DFT results

Al<sub>5</sub>P<sub>2</sub>AsSb<sub>2</sub> (R3m), -2% biaxial strain in the (0001) plane / PET-OMat-S (machine-learned potential) / lowest optical phonon at the zone centre (negative if imaginary) 36.48 cm⁻¹
SrScGe (I4/mmm), no spin / r²SCAN / bulk modulus 45 GPa
CaCu2O4 (I41/amd) / r²SCAN / gap slope with pressure -27.7 meV/GPa / calculated gap slope with log volume 1.01 eV / calculated least direct gap slope with log volume 1.41 eV / hydrostatic bulk modulus 36.6 GPa
Sr<sub>2</sub>AgHgBi<sub>2</sub> (P3m1), 1 + 1 superlattice / r²SCAN (remark: doubtful: it relaxed to a cell whose proportions differ from the given one's by over 8%) / volume 31.7 Å³ per atom